According to DFT (r2SCAN), δ-Ni5Ga3 has a density of 9.08 g/cm³, an energy above competing phases of -4 meV/atom, a cohesive energy of 4.33 eV/atom and a states at Fermi level of 0.48 per eV per atom.
According to DFT (r2SCAN), SrZn2Ge2 in I4/mmm (on the lattice of SrNi2Ge2) has a density of states within about 0.2 eV of the Fermi level of 0.213 states/eV per atom.
At the r²SCAN+U level, trigonal LiLa3Mn2O9 in P-3c1 shows a largest atomic moment of 2.51 μB, a magnetisation of 0.00 T and a lead of parallel spins over the best other order of -16 meV per magnetic atom.
At the DFT (LDA) level, cubic TaWMoAl in F-43m shows a density of states within about 0.2 eV of the Fermi level of 1.024 states/eV per atom and a mean Fermi velocity of 3.749 10⁵ m/s.
According to PET-OMAD, quasi-harmonic to first order (on a structure that the potential relaxed and DFT didn't), tetragonal ScNi4H4 in I4/m has a mean linear thermal expansion at 300 K by a learned potential of 23.7 10⁻⁶/K, a mean Grüneisen parameter at 300 K by a learned potential of 2.72, a thermal expansion along a at 300 K by a learned potential of 22.3 10⁻⁶/K, a thermal expansion along b at 300 K by a learned potential of 22.3 10⁻⁶/K and a thermal expansion along c at 300 K by a learned potential of 26.5 10⁻⁶/K.
At the DFT (r2SCAN) level, kröhnkite (Na2Cu(SO4)2·2H2O) shows an energy of formation of -1.47 eV per atom.
According to r²SCAN+rVV10, rhombohedral TlIrS2 in R-3m has a calculated band gap of 0.00 eV.
At the DFT (r2SCAN) level, monoclinic V2PO4F in Cc shows a net moment of 0.00 μB per atom.
At the hybrid DFT (HSE06) level, rhombohedral Mg2MnWO6 in R3 shows an energy of formation of -2.40 eV per atom.
At the DFT (r2SCAN) level, rhombohedral Nb2CuZn3 in R-3m shows a net moment of 0.00 μB per atom.
According to rSCAN, tetragonal YGaN2 in P-4m2 (constrained to the InGaN2 lattice) has a calculated band gap of 1.00 eV.
At the DFT (r2SCAN) level, tetragonal InAgTi2O6 in I-42m shows a calculated smallest direct gap of 1.953 eV.